When LiFeTcO4 [Imma] is calculated with HSE06 hybrid DFT, the theoretical minimum direct energy gap is 2.70 eV, the density is 5.08 g/cm^3 and the formation energy ΔEcp relative to the most competing phases is 21 meV atom⁻¹.
When Cs2Te [Fm-3m] is calculated with r2SCAN meta-GGA, the theoretical minimum direct energy gap is 2.60 eV. As measured, Cs2Te (Pnma) has a band gap of 3.3 eV.
We ran HSE06 hybrid DFT on MgCd4TeSe4 [I-4m2] and found that its theoretical minimum direct energy gap is 1.55 eV.
When Cu2ZnSiSe4 [Pmm2] is calculated with HSE06 hybrid DFT, the theoretical minimum direct energy gap is 0.55 eV. When Cu2ZnSiSe4 (wurtz-stannite, Pmn21) is measured, the smallest direct gap is 2.35 eV (300 K).
We ran HSE06 hybrid DFT on BaCa2Br6 [P-31m] and found that its theoretical minimum direct energy gap is 5.96 eV.
We ran HSE06 hybrid DFT on Rb2CdCl2F2 [I4/mmm] and found that its theoretical minimum direct energy gap is 5.62 eV.
We ran HSE06 hybrid DFT on Li2TiO3 [Cmc2_1] and found that its theoretical minimum direct energy gap is 5.87 eV.
We ran HSE06 hybrid DFT on Ge2O3 [R-3] and found that its theoretical minimum direct energy gap is 4.61 eV.